Computed values

[r2SCAN+rVV10 shifted to the HSE06 gap] C₁₅H₁₂Br₂N₂ (space group P1̄): energy at which direct absorption first reaches 1 per micrometre = 4.16 eV, computed energy difference ΔE (absorption onset minus band gap) = 0.16 eV, energy at which direct absorption first reaches 10 per micrometre = 4.75 eV, 589 nm absorption coefficient due to k-conserving transitions = 0.00 per μm, ideal solar conversion efficiency of a 0.5 micron thick PV cell without phonon-assisted absorption = 0.0 %
[r2SCAN+rVV10 shifted to the HSE06 gap] C15H11BrO2S (space group P-1): energy at which direct absorption first reaches 1 per micrometre = 3.58 eV, computed energy difference ΔE (absorption onset minus band gap) = 0.03 eV, energy at which direct absorption first reaches 10 per micrometre = 3.61 eV, 589 nm absorption coefficient due to k-conserving transitions = 0.00 per μm, ideal solar conversion efficiency of a 0.5 micron thick PV cell without phonon-assisted absorption = 1.0 %
[r2SCAN shifted to the HSE06 gap] LiSr₂SiO₄F (space group P2₁/m): energy at which direct absorption first reaches 1 per micrometre = 7.43 eV, computed energy difference ΔE (absorption onset minus band gap) = 0.70 eV, energy at which direct absorption first reaches 10 per micrometre = 7.87 eV, 589 nm absorption coefficient due to k-conserving transitions = 0.00 per μm, ideal solar conversion efficiency of a 0.5 micron thick PV cell without phonon-assisted absorption = 0.0 %
[r2SCAN+rVV10 shifted to the HSE06 gap] K₂InPuCl₆ (space group P2₁/c): energy at which direct absorption first reaches 1 per micrometre = 3.45 eV, computed energy difference ΔE (absorption onset minus band gap) = 0.34 eV, energy at which direct absorption first reaches 10 per micrometre = 5.53 eV, 589 nm absorption coefficient due to k-conserving transitions = 0.00 per μm, ideal solar conversion efficiency of a 0.5 micron thick PV cell without phonon-assisted absorption = 0.8 %
[r2SCAN shifted to the HSE06 gap] CaY₂F₈ (space group Fmm2): energy at which direct absorption first reaches 1 per micrometre = 9.71 eV, computed energy difference ΔE (absorption onset minus band gap) = 0.21 eV, energy at which direct absorption first reaches 10 per micrometre = 10.19 eV, 589 nm absorption coefficient due to k-conserving transitions = 0.00 per μm, ideal solar conversion efficiency of a 0.5 micron thick PV cell without phonon-assisted absorption = 0.0 %
[r2SCAN+rVV10 shifted to the HSE06 gap] KAcTeSe (space group R3m): energy at which direct absorption first reaches 1 per micrometre = 3.10 eV, computed energy difference ΔE (absorption onset minus band gap) = 0.41 eV, energy at which direct absorption first reaches 10 per micrometre = 3.29 eV, 589 nm absorption coefficient due to k-conserving transitions = 0.00 per μm, ideal solar conversion efficiency of a 0.5 micron thick PV cell without phonon-assisted absorption = 2.9 %
[r2SCAN+rVV10 shifted to the HSE06 gap] C₉H₁₁ClFNPd (space group P1̄): energy at which direct absorption first reaches 1 per micrometre = 4.29 eV, computed energy difference ΔE (absorption onset minus band gap) = 0.10 eV, energy at which direct absorption first reaches 10 per micrometre = 4.95 eV, 589 nm absorption coefficient due to k-conserving transitions = 0.00 per μm, ideal solar conversion efficiency of a 0.5 micron thick PV cell without phonon-assisted absorption = 0.0 %
[r2SCAN shifted to the HSE06 gap with spin–orbit coupling] LuBi₃O₆ (space group R3̄): energy at which direct absorption first reaches 1 per micrometre = 3.25 eV, computed energy difference ΔE (absorption onset minus band gap) = 0.05 eV, energy at which direct absorption first reaches 10 per micrometre = 3.57 eV, 589 nm absorption coefficient due to k-conserving transitions = 0.00 per μm, ideal solar conversion efficiency of a 0.5 micron thick PV cell without phonon-assisted absorption = 2.5 %
[r2SCAN+rVV10 shifted to the HSE06 gap] NaSrTaS4 (space group P21/m): energy at which direct absorption first reaches 1 per micrometre = 3.49 eV, computed energy difference ΔE (absorption onset minus band gap) = 0.31 eV, energy at which direct absorption first reaches 10 per micrometre = 3.68 eV, 589 nm absorption coefficient due to k-conserving transitions = 0.00 per μm, ideal solar conversion efficiency of a 0.5 micron thick PV cell without phonon-assisted absorption = 1.4 %
[r2SCAN shifted to the HSE06 gap] BaYGe₄N₇ (space group P6₃mc): energy at which direct absorption first reaches 1 per micrometre = 3.28 eV, computed energy difference ΔE (absorption onset minus band gap) = 0.45 eV, energy at which direct absorption first reaches 10 per micrometre = 4.84 eV, 589 nm absorption coefficient due to k-conserving transitions = 0.00 per μm, ideal solar conversion efficiency of a 0.5 micron thick PV cell without phonon-assisted absorption = 2.0 %
[r2SCAN+U+rVV10 shifted to the HSE06 gap] MnSb₂F₈ (space group C2/m): energy at which direct absorption first reaches 1 per micrometre = 5.37 eV, computed energy difference ΔE (absorption onset minus band gap) = 0.20 eV, energy at which direct absorption first reaches 10 per micrometre = 5.56 eV, 589 nm absorption coefficient due to k-conserving transitions = 0.00 per μm, ideal solar conversion efficiency of a 0.5 micron thick PV cell without phonon-assisted absorption = 0.0 %
[r2SCAN shifted to the HSE06 gap] NaLi₃ZnTeO₆ (space group C2): energy at which direct absorption first reaches 1 per micrometre = 5.47 eV, computed energy difference ΔE (absorption onset minus band gap) = 0.81 eV, energy at which direct absorption first reaches 10 per micrometre = 5.94 eV, 589 nm absorption coefficient due to k-conserving transitions = 0.00 per μm, ideal solar conversion efficiency of a 0.5 micron thick PV cell without phonon-assisted absorption = 0.0 %
[r2SCAN shifted to the HSE06 gap] ytterbium oxide hydroxide (YbO(OH)) (space group P2₁/m): energy at which direct absorption first reaches 1 per micrometre = 4.64 eV, computed energy difference ΔE (absorption onset minus band gap) = 0.04 eV, energy at which direct absorption first reaches 10 per micrometre = 4.83 eV, 589 nm absorption coefficient due to k-conserving transitions = 0.00 per μm, ideal solar conversion efficiency of a 0.5 micron thick PV cell without phonon-assisted absorption = 0.0 %
[r2SCAN shifted to the HSE06 gap] Na₃B₃O₅(OH)₂ (space group Pnma): energy at which direct absorption first reaches 1 per micrometre = 6.77 eV, computed energy difference ΔE (absorption onset minus band gap) = 0.36 eV, energy at which direct absorption first reaches 10 per micrometre = 8.21 eV, 589 nm absorption coefficient due to k-conserving transitions = 0.00 per μm, ideal solar conversion efficiency of a 0.5 micron thick PV cell without phonon-assisted absorption = 0.0 %
[r2SCAN shifted to the HSE06 gap] Na3Li5Cl8 (space group R-3m): energy at which direct absorption first reaches 1 per micrometre = 7.15 eV, computed energy difference ΔE (absorption onset minus band gap) = 0.01 eV, energy at which direct absorption first reaches 10 per micrometre = 7.69 eV, 589 nm absorption coefficient due to k-conserving transitions = 0.00 per μm, ideal solar conversion efficiency of a 0.5 micron thick PV cell without phonon-assisted absorption = 0.0 %
[r2SCAN shifted to the HSE06 gap] Cs₂RbCa₂F₇ (space group I4/mmm): energy at which direct absorption first reaches 1 per micrometre = 8.49 eV, computed energy difference ΔE (absorption onset minus band gap) = 0.20 eV, energy at which direct absorption first reaches 10 per micrometre = 9.46 eV, 589 nm absorption coefficient due to k-conserving transitions = 0.00 per μm, ideal solar conversion efficiency of a 0.5 micron thick PV cell without phonon-assisted absorption = 0.0 %
[r2SCAN+U+rVV10 shifted to the HSE06 gap] CdMn₂Cl₆ (space group P3̄1m): energy at which direct absorption first reaches 1 per micrometre = 5.54 eV, computed energy difference ΔE (absorption onset minus band gap) = 0.80 eV, energy at which direct absorption first reaches 10 per micrometre = 6.19 eV, 589 nm absorption coefficient due to k-conserving transitions = 0.00 per μm, ideal solar conversion efficiency of a 0.5 micron thick PV cell without phonon-assisted absorption = 0.0 %
[r2SCAN shifted to the HSE06 gap] Cs₂PdPoO₆ (space group P3̄m1): energy at which direct absorption first reaches 1 per micrometre = 3.66 eV, computed energy difference ΔE (absorption onset minus band gap) = 0.30 eV, energy at which direct absorption first reaches 10 per micrometre = 4.04 eV, 589 nm absorption coefficient due to k-conserving transitions = 0.00 per μm, ideal solar conversion efficiency of a 0.5 micron thick PV cell without phonon-assisted absorption = 0.7 %
[r2SCAN shifted to the HSE06 gap] Ca₂CeO₄ (space group Pbam): energy at which direct absorption first reaches 1 per micrometre = 4.20 eV, computed energy difference ΔE (absorption onset minus band gap) = 0.07 eV, energy at which direct absorption first reaches 10 per micrometre = 4.94 eV, 589 nm absorption coefficient due to k-conserving transitions = 0.00 per μm, ideal solar conversion efficiency of a 0.5 micron thick PV cell without phonon-assisted absorption = 0.0 %
[r2SCAN+U shifted to the HSE06 gap] Fe₄(PO₄)₃(OH)₃ (space group C2/c): energy at which direct absorption first reaches 1 per micrometre = 3.74 eV, computed energy difference ΔE (absorption onset minus band gap) = 0.06 eV, energy at which direct absorption first reaches 10 per micrometre = 3.97 eV, 589 nm absorption coefficient due to k-conserving transitions = 0.00 per μm, ideal solar conversion efficiency of a 0.5 micron thick PV cell without phonon-assisted absorption = 0.4 %
[r2SCAN shifted to the HSE06 gap] Rb₃Li₂TiF₉ (space group P3̄m1): energy at which direct absorption first reaches 1 per micrometre = 6.05 eV, computed energy difference ΔE (absorption onset minus band gap) = 0.49 eV, energy at which direct absorption first reaches 10 per micrometre = 7.55 eV, 589 nm absorption coefficient due to k-conserving transitions = 0.00 per μm, ideal solar conversion efficiency of a 0.5 micron thick PV cell without phonon-assisted absorption = 0.0 %
[r2SCAN+rVV10 shifted to the HSE06 gap] InPuCl₄ (space group C2/c): energy at which direct absorption first reaches 1 per micrometre = 3.01 eV, computed energy difference ΔE (absorption onset minus band gap) = 0.20 eV, energy at which direct absorption first reaches 10 per micrometre = 5.40 eV, 589 nm absorption coefficient due to k-conserving transitions = 0.00 per μm, ideal solar conversion efficiency of a 0.5 micron thick PV cell without phonon-assisted absorption = 4.6 %
[r2SCAN+U shifted to the HSE06 gap] MnTa2O6 (space group P42/mnm): energy at which direct absorption first reaches 1 per micrometre = 3.46 eV, computed energy difference ΔE (absorption onset minus band gap) = 0.24 eV, energy at which direct absorption first reaches 10 per micrometre = 3.83 eV, 589 nm absorption coefficient due to k-conserving transitions = 0.00 per μm, ideal solar conversion efficiency of a 0.5 micron thick PV cell without phonon-assisted absorption = 1.4 %
[r2SCAN+rVV10 shifted to the HSE06 gap] NaCaInBr6 (space group P-31c): energy at which direct absorption first reaches 1 per micrometre = 3.83 eV, computed energy difference ΔE (absorption onset minus band gap) = 0.06 eV, energy at which direct absorption first reaches 10 per micrometre = 4.15 eV, 589 nm absorption coefficient due to k-conserving transitions = 0.00 per μm, ideal solar conversion efficiency of a 0.5 micron thick PV cell without phonon-assisted absorption = 0.2 %
[r2SCAN shifted to the HSE06 gap] BaMg₂V₂O₈ (space group I4₁/acd): energy at which direct absorption first reaches 1 per micrometre = 5.27 eV, computed energy difference ΔE (absorption onset minus band gap) = 0.05 eV, energy at which direct absorption first reaches 10 per micrometre = 5.31 eV, 589 nm absorption coefficient due to k-conserving transitions = 0.00 per μm, ideal solar conversion efficiency of a 0.5 micron thick PV cell without phonon-assisted absorption = 0.0 %
[r2SCAN+rVV10 shifted to the HSE06 gap] NaAg₂LaCl₆ (space group R3̄): energy at which direct absorption first reaches 1 per micrometre = 4.92 eV, computed energy difference ΔE (absorption onset minus band gap) = 0.13 eV, energy at which direct absorption first reaches 10 per micrometre = 5.00 eV, 589 nm absorption coefficient due to k-conserving transitions = 0.00 per μm, ideal solar conversion efficiency of a 0.5 micron thick PV cell without phonon-assisted absorption = 0.0 %
[r2SCAN shifted to the HSE06 gap] AgSc(SO₄)₂ (space group C2/m): energy at which direct absorption first reaches 1 per micrometre = 5.54 eV, computed energy difference ΔE (absorption onset minus band gap) = 0.29 eV, energy at which direct absorption first reaches 10 per micrometre = 6.48 eV, 589 nm absorption coefficient due to k-conserving transitions = 0.00 per μm, ideal solar conversion efficiency of a 0.5 micron thick PV cell without phonon-assisted absorption = 0.0 %
[r2SCAN shifted to the HSE06 gap] Sr₂ZnCoO₂S₂ (space group P3m1): energy at which direct absorption first reaches 1 per micrometre = 3.51 eV, computed energy difference ΔE (absorption onset minus band gap) = 0.00 eV, energy at which direct absorption first reaches 10 per micrometre = 3.78 eV, 589 nm absorption coefficient due to k-conserving transitions = 0.00 per μm, ideal solar conversion efficiency of a 0.5 micron thick PV cell without phonon-assisted absorption = 1.2 %
[r2SCAN+U shifted to the HSE06 gap] CaFe₂Si₄O₁₂ (space group C2): energy at which direct absorption first reaches 1 per micrometre = 4.18 eV, computed energy difference ΔE (absorption onset minus band gap) = 0.09 eV, energy at which direct absorption first reaches 10 per micrometre = 4.60 eV, 589 nm absorption coefficient due to k-conserving transitions = 0.00 per μm, ideal solar conversion efficiency of a 0.5 micron thick PV cell without phonon-assisted absorption = 0.0 %